Calculated properties

| Formula | Space group | Theory | Rb-site bond length averaged over the 3 nearest neighbours [Å] |
|---|---|---|---|
| RbSnH | P21/m | HSE06 hybrid DFT | 2.876 |